Calculated properties

AuCuCs2Cl6 (I4/mmm) was studied in r2SCAN, where its volume of the conventional unit cell equals 563.9 Å³ and its number of formula units Z equals 2.
Within r2SCAN, NbBaP2 (R-3m) is found to have a conventional cell volume (hexagonal axes) of 271.0 Å³ and a number of formula units Z of 3.
Within r2SCAN, Ru4Hf3Ge4 (Immm) is found to have a volume of the unit cell of 357.3 Å³, a number of formula units Z of 2 and a volume per atom of 16.24 Å³.
Within PBEsol, Ni3Ta8C (P422) is found to have a cell volume V (12 atoms) of 175.2 Å³ and a volume per atom of 14.60 Å³.
Ag3BiSe4 (Amm2) was studied in PBEsol, where its unit cell volume equals 404.7 Å³, its number of formula units Z equals 2 and its volume per atom equals 25.29 Å³.
Within HSE06, YHfSb (P4/nmm) is found to have a unit cell volume of 149.8 Å³ and a number of formula units Z of 2.
Within PET-OMat-S (machine-learned potential), fluorite-type NiSi2 is found to have a unit-cell volume of 160.0 Å³ and a number of atoms in the cell of 12.
Within r2SCAN, Zn3Pb2S4Se (I-4m2) is found to have a conventional cell volume of 503.8 Å³ and a number of formula units Z of 2.
Ni6CoMo (P6_3/mmc) was studied in r2SCAN, where its unit-cell volume (16 atoms) equals 179.0 Å³.
In15CdAg15EuSe16S16 (P1) was studied in r2SCAN+rVV10, where its conventional cell volume equals 1668 Å³ and its number of formula units Z equals 1.
InTe (P-6m2) was studied in PBEsol+D3(BJ), where its cell volume (Z = 4) equals 260.1 Å³.
Within HSE03, FeN (I4/mmm) is found to have a volume of the unit cell of 38.03 Å³ and a number of formula units Z of 2.
NiB4 (R-3m) was studied in r2SCAN, where its cell volume (hexagonal axes) equals 109.0 Å³ and its number of formula units Z equals 3.
TiCs2F6 (Fm-3m) was studied in r2SCAN, where its unit cell volume (Z = 4) equals 737.3 Å³.
CdGeTeO6 (P312) was studied in PBEsol, where its cell volume equals 107.9 Å³ and its number of atoms in the cell equals 9.
NiFeNb (Imma) was studied in r2SCAN, where its unit cell volume (12 atoms) equals 158.2 Å³.
Nb2Ta3VC6 (P3m1) was studied in AM05, where its unit cell volume equals 126.9 Å³, its number of formula units Z equals 1 and its volume per atom equals 10.57 Å³.
AcTaO4 (Pnma) was studied in r2SCAN, where its cell volume equals 342.7 Å³ and its number of formula units Z equals 4.
ilmenite-type TiSnO3 (R-3) was studied in HSE06+D3, where its unit-cell volume (hexagonal axes) equals 438.0 Å³, its number of formula units Z equals 6 and its volume per atom equals 14.60 Å³.
LuSBr (Pmmn) was studied in optB86b-vdW, where its conventional cell volume equals 165.7 Å³ and its number of formula units Z equals 2.
Within PBEsol, SnNiCu2 (Pmmn) is found to have a unit cell volume of 106.1 Å³ and a number of formula units Z of 2.
RhMg2 (P-62m) was studied in PET-OMat-S (machine-learned potential), where its conventional cell volume equals 154.8 Å³ and its number of formula units Z equals 3.
CaCu5AlGa (Cmcm) was studied in r2SCAN, where its unit cell volume (32 atoms) equals 468.7 Å³.
Nb3Se2Te4 (P3m1) was studied in LDA, where its unit cell volume (9 atoms) equals 217.3 Å³.